Ga2TeSeS [Cc] was studied in r2SCAN+rVV10, where its volume of the unit cell equals 516.2 Å³ and its number of atoms in the cell equals 20.
Within PBEsol, Mn2OSe [R-3m] is found to have a conventional cell volume (hexagonal axes, Z = 3) of 158.6 Å³.
Within r²SCAN, V2W [P-3m1] is found to have a unit cell volume of 42.45 Å³ and a number of atoms in the cell of 3.
AsIn2Sb [P-4m2, no. 115] was studied in LAK, where its unit cell volume equals 134.6 Å³, its number of formula units Z equals 1 and its volume per atom equals 33.66 Å³.
Ti2PdNiGa4 [Amm2] was studied in PBEsol, where its volume of the unit cell equals 235.0 Å³ and its number of atoms in the cell equals 16.
Within r²SCAN, CFe2Ti2 [Fd-3m, no. 227] is found to have a cell volume V of 1471 Å³ and a number of formula units Z of 24.
fcc Ta was studied in revPBE, where its unit cell volume equals 76.02 Å³ and its number of atoms in the cell equals 4.
GaGd3Ni2Pd6 [P63/mmc, no. 194] was studied in PBE+U, where its volume of the conventional unit cell equals 428.9 Å³, its number of formula units Z equals 2 and its volume per atom equals 17.87 Å³.